Calculations on L12 CrPd3 with rSCAN (remark: not the ground state) yield a magnetic moment of 3.18 μB/formula unit.
With r2SCAN meta-GGA, we obtain for GeNBr in Pca21, no. 29 a magnetic moment of 0.00 μB/formula unit.
With r2SCAN meta-GGA, we obtain for LiAlMo2O8 in P2, no. 3 a magnetic moment of 0.00 μB/formula unit.
With r2SCAN meta-GGA, we obtain for YNiPtSnSi in P4/nmm, no. 129 a magnetic moment of 0.00 μB/formula unit.
Calculations on Co5Pt2PdNi2 in P4/mmm, no. 123 with DFT (PBEsol) (remark: another spin order may be lower) yield a magnetic moment of 11.15 μB/formula unit.
With r2SCAN meta-GGA, we obtain for Mn2AlReO6 in P21/c, no. 14 a magnetic moment of 0.00 μB/formula unit.
Calculations on Re2Pd2Ag in I4/mmm, no. 139 with r2SCAN meta-GGA yield a magnetic moment of 0.00 μB/formula unit.
Calculations on VSn3 in I4/mmm with r2SCAN meta-GGA (remark: another spin order may be lower) yield a magnetic moment of 3.14 μB/formula unit.
Calculations on CaZn3 in Cmcm with r2SCAN meta-GGA yield a magnetic moment of 0.00 μB/formula unit.
With r2SCAN meta-GGA, we obtain for Fe6GeSi in P4/mmm, no. 123 a magnetic moment of 14.25 μB/formula unit.
With r2SCAN meta-GGA, we obtain for CuTaF6 in R-3, no. 148 a magnetic moment of 0.00 μB/formula unit.
With r2SCAN meta-GGA, we obtain for Si2O3Br2 in R3 a magnetic moment of 0.00 μB/formula unit.
Calculations on CuCrVO5 in C2/c, no. 15 with r2SCAN+U yield a magnetic moment of 0.00 μB/formula unit.
With HSE06 hybrid DFT, we obtain for BaZrN2 in P4/nmm a magnetic moment of 0.00 μB/formula unit.
Calculations on LuCoC2 in Amm2 with r2SCAN+rVV10 yield a magnetic moment of 0.00 μB/formula unit.
With r2SCAN meta-GGA, we obtain for W17Re12 in I-43m a magnetic moment of 0.00 μB/formula unit.
Calculations on TiCu3P2 in P4/nmm, no. 129 with r2SCAN+rVV10 yield a magnetic moment of 0.00 μB/formula unit.
With r2SCAN meta-GGA, we obtain for Sc16IrC8 in P-3m1, no. 164 a magnetic moment of 0.00 μB/formula unit.
With r2SCANh, we obtain for Rb2K2Ge8Si in I4mm, no. 107 a magnetic moment of 0.00 μB/formula unit.
With DFT (PBEsol), we obtain for TaMnPt6 in P4/mmm, no. 123 a magnetic moment of 4.74 μB/formula unit.
With DFT-LDA, we obtain for NbMo2ReS8 in P3m1, no. 156 a magnetic moment of 0.08 μB/formula unit.
With r2SCAN+U+rVV10, we obtain for NaTl3MnCl6 in R-3c, no. 167 a magnetic moment of 0.00 μB/formula unit.
With r2SCAN+rVV10, we obtain for NaInS2 in R-3m, no. 166 a magnetic moment of 0.00 μB/formula unit.
Calculations on VMo2PtSe8 in P2/m, no. 10 with DFT-LDA (remark: another spin order may be lower) yield a magnetic moment of 1.22 μB/formula unit.